Computed values

Task: estimate the r2SCAN result for InLiP2O7 (P21, monoclinic).
Answer: index of refraction (polarization at polar angle 16° from z, azimuth 0° from x) 1.602, index of refraction for b-polarized light 1.611 and index of refraction (polarization at polar angle 74° from z, azimuth 180° from x) 1.619

Task: estimate the r2SCAN result for Zn3P2S8 (P-4n2, tetragonal).
Answer: ordinary refractive index 2.270 and refractive index n_c (E ∥ c) 2.309

Task: estimate the r2SCAN result for Bi4SrS7 (Cm, monoclinic).
Answer: index of refraction (polarization at polar angle 45° from z, azimuth 0° from x) 2.900, index of refraction (polarization at polar angle 45° from z, azimuth 180° from x) 3.188 and index of refraction for b-polarized light 3.318

Task: estimate the r2SCAN result for Bi2Ag2O2SeS (P4mm, tetragonal).
Answer: ordinary refractive index 3.276 and refractive index n_c (E ∥ c) 3.100

Q: What does r²SCAN and r²SCAN+rVV10 give for Ga2ZnTe2S2 (P1, triclinic)?
A: The index of refraction (polarization at polar angle 84° from z, azimuth −178° from x) is 2.633, the index of refraction (polarization at polar angle 56° from z, azimuth 87° from x) is 2.704 and the index of refraction (polarization at polar angle 35° from z, azimuth −80° from x) is 2.824.